DFT results

SiO₂(110) (I4̄2d) grown on ZnIn₂Se₄(100) by r²SCAN+rVV10 -> work of separation 0.31 J/m², shortest distance across 1.87 Å, interface dipole -1.23 eV